Crystal  Symmetry  Case  Theory  Average hole effective mass (HSE06) [m_e]
SrAl2S4  Cccm  -  HSE06 with spin-orbit coupling where it matters, averaged at 300 K, over all directions  1.07
ZnGa2GeN4  Pmn21  carriers: holes  HSE06 with spin-orbit coupling where it matters, averaged at 300 K, over all directions  1.40